Computed values

NbCuZn2 (P4/mmm) by DFT (LDA) → volume 13.4 Å³/atom